| crystal | space group | method | result |
|---|---|---|---|
| C4HN5 | P2_1/c, monoclinic | r²SCAN+rVV10 | elastic constant (C11) 24.9 GPa; elastic constant (C12) 12.9 GPa; elastic constant (C13) 9.8 GPa; elastic constant (C22) 16.5 GPa; elastic constant (C23) 7.6 GPa; elastic constant (C33) 69.5 GPa |
| (O2)RhF6 | P-1, triclinic | r²SCAN+rVV10 | elastic constant (C44) 7.1 GPa; elastic constant (C55) 7.7 GPa; elastic constant (C66) 8.2 GPa; elastic constant (C16) -2.8 GPa |
| Ge3TeSe2 | P3m1, trigonal | r²SCAN+rVV10 | elastic constant (C11) 106 GPa; elastic constant (C12) 26.0 GPa; elastic constant (C13) 24.7 GPa; elastic constant (C33) 39.0 GPa; elastic constant (C44) 34.6 GPa; elastic constant (C14) 22.2 GPa |
| Ti2VO5 | C2/c, monoclinic | r²SCAN+U | elastic constant (C44) 93.7 GPa; elastic constant (C55) 85.7 GPa; elastic constant (C66) 84.7 GPa; elastic constant (C15) 23.3 GPa; elastic constant (C25) 9.3 GPa; elastic constant (C35) -7.8 GPa |
| MgTeO3 | Pnma, orthorhombic | r2SCAN | elastic constant (C11) 70.9 GPa; elastic constant (C12) 23.4 GPa; elastic constant (C13) 34.6 GPa; elastic constant (C22) 149 GPa; elastic constant (C23) 51.3 GPa; elastic constant (C33) 112 GPa |
| La5ScZn6 | Immm, orthorhombic | r2SCAN | elastic constant (C44) 32.3 GPa; elastic constant (C55) 12.7 GPa; elastic constant (C66) 33.4 GPa |
| BaCaAl4O8 | P-31m, trigonal | r2SCAN | elastic constant (C11) 229 GPa; elastic constant (C12) 101 GPa; elastic constant (C13) 54.7 GPa; elastic constant (C33) 168 GPa; elastic constant (C44) 53.6 GPa; elastic constant (C15) 4.6 GPa |
| CaB2S4 | Cc, monoclinic | r2SCAN | elastic constant (C44) 33.4 GPa; elastic constant (C55) 23.7 GPa; elastic constant (C66) 12.5 GPa; elastic constant (C15) 1.0 GPa; elastic constant (C25) 0.0 GPa; elastic constant (C35) -16.7 GPa |
| La2NiGeO6 | P2_1/c, monoclinic | r²SCAN+U | elastic constant (C46) 4.6 GPa |
| La3Cu4P4O2 | I4/mmm, tetragonal | r2SCAN | elastic constant (C11) 192 GPa; elastic constant (C12) 46.4 GPa; elastic constant (C13) 67.4 GPa; elastic constant (C33) 128 GPa; elastic constant (C44) 45.9 GPa; elastic constant (C66) 53.8 GPa |
| CaFe2O4-type SrY2O4 | - | r2SCAN | elastic constant (C11) 173 GPa; elastic constant (C12) 72.7 GPa; elastic constant (C13) 60.9 GPa; elastic constant (C22) 280 GPa; elastic constant (C23) 86.8 GPa; elastic constant (C33) 228 GPa |
| Zr2GaSb3 | P-4m2, tetragonal | r2SCAN | elastic constant (C11) 176 GPa; elastic constant (C12) 59.0 GPa; elastic constant (C13) 53.8 GPa; elastic constant (C33) 192 GPa; elastic constant (C44) 59.7 GPa; elastic constant (C66) 98.6 GPa |
| Sc4C2P | Cmcm, orthorhombic | r2SCAN | elastic constant (C11) 264 GPa; elastic constant (C12) 68.9 GPa; elastic constant (C13) 65.5 GPa; elastic constant (C22) 210 GPa; elastic constant (C23) 85.7 GPa; elastic constant (C33) 221 GPa |
| SmNiSi2 | Cmcm | r2SCAN | elastic constant (C44) 95.4 GPa; elastic constant (C55) 72.3 GPa; elastic constant (C66) 87.9 GPa |
| LaZn3Al | I4mm | r2SCAN | elastic constant (C11) 147 GPa; elastic constant (C12) 25.9 GPa; elastic constant (C13) 55.7 GPa; elastic constant (C33) 114 GPa; elastic constant (C44) 53.0 GPa; elastic constant (C66) 40.5 GPa |
| V4NiGa | Cmmm, orthorhombic | r2SCAN | elastic constant (C11) 277 GPa; elastic constant (C12) 115 GPa; elastic constant (C13) 176 GPa; elastic constant (C22) 351 GPa; elastic constant (C23) 126 GPa; elastic constant (C33) 268 GPa |
| PdCrTe3 | R-3 | r2SCAN | elastic constant (C15) -2.8 GPa |
| La3AuO6 | P2/m, monoclinic | r2SCAN | elastic constant (C44) 17.5 GPa; elastic constant (C55) 71.9 GPa; elastic constant (C66) 51.8 GPa; elastic constant (C15) -12.7 GPa; elastic constant (C25) -12.0 GPa; elastic constant (C35) -31.1 GPa |
| SrLa4Pd4 | I4/m, tetragonal | r2SCAN | elastic constant (C11) 63.7 GPa; elastic constant (C12) 27.3 GPa; elastic constant (C13) 28.4 GPa; elastic constant (C33) 92.8 GPa; elastic constant (C44) 11.9 GPa; elastic constant (C66) 14.3 GPa |
| SrAg2Al10 | Fmmm | r2SCAN | elastic constant (C11) 129 GPa; elastic constant (C12) 52.1 GPa; elastic constant (C13) 58.1 GPa; elastic constant (C22) 131 GPa; elastic constant (C23) 56.8 GPa; elastic constant (C33) 101 GPa |
| vivianite (Fe3(PO4)2·8H2O) | - | r²SCAN+U+rVV10 | elastic constant (C44) 27.7 GPa; elastic constant (C55) 42.7 GPa; elastic constant (C66) 18.9 GPa; elastic constant (C15) 10.4 GPa; elastic constant (C25) -0.1 GPa; elastic constant (C35) 2.8 GPa |
| HoFeO3 | Pnma, orthorhombic | r²SCAN+U | elastic constant (C44) 88.9 GPa; elastic constant (C55) 87.0 GPa; elastic constant (C66) 122 GPa |
| Ir2In2Ga | Immm | r2SCAN | elastic constant (C44) 43.6 GPa; elastic constant (C55) 62.7 GPa; elastic constant (C66) 81.9 GPa |
| Mg4B6O12Se | I-43m, cubic | r2SCAN | elastic constant (C11) 262 GPa; elastic constant (C12) 130 GPa; elastic constant (C44) 85.6 GPa |
| K2Hg3Ge2S8 | Aea2 | r²SCAN+rVV10 | elastic constant (C11) 48.6 GPa; elastic constant (C12) 14.8 GPa; elastic constant (C13) 14.0 GPa; elastic constant (C22) 43.1 GPa; elastic constant (C23) 18.7 GPa; elastic constant (C33) 29.9 GPa |
| AlTa3(PO4)6 | R3, rhombohedral | r2SCAN | elastic constant (C15) 2.7 GPa |
| Rh6PtSn | C2/m, monoclinic | r2SCAN | elastic constant (C44) 127 GPa; elastic constant (C55) 89.7 GPa; elastic constant (C66) 122 GPa; elastic constant (C15) -25.2 GPa; elastic constant (C25) -5.6 GPa; elastic constant (C35) 18.1 GPa |
| La2Al2Si | Cmcm, orthorhombic | r2SCAN | elastic constant (C44) 46.1 GPa; elastic constant (C55) 64.8 GPa; elastic constant (C66) 44.8 GPa |
| C24H16Br4Cu2FeN8 | P-1 | r²SCAN+rVV10 | elastic constant (C44) 14.1 GPa; elastic constant (C55) 5.1 GPa; elastic constant (C66) 5.9 GPa; elastic constant (C14) 7.9 GPa; elastic constant (C15) -1.0 GPa; elastic constant (C16) -1.2 GPa |
| BaSrGeO4 | P212121 | r2SCAN | elastic constant (C11) 143 GPa; elastic constant (C12) 39.9 GPa; elastic constant (C13) 47.6 GPa; elastic constant (C22) 153 GPa; elastic constant (C23) 49.2 GPa; elastic constant (C33) 149 GPa |
| C10H10ClCrNO3 | P-1, triclinic | r²SCAN+rVV10 | elastic constant (C11) 17.1 GPa; elastic constant (C12) 10.5 GPa; elastic constant (C13) 14.6 GPa; elastic constant (C22) 16.2 GPa; elastic constant (C23) 8.8 GPa; elastic constant (C33) 24.4 GPa |
| Ba2YInO5 | Cmc2_1, orthorhombic | r2SCAN | elastic constant (C11) 180 GPa; elastic constant (C12) 75.3 GPa; elastic constant (C13) 41.2 GPa; elastic constant (C22) 194 GPa; elastic constant (C23) 83.1 GPa; elastic constant (C33) 93.7 GPa |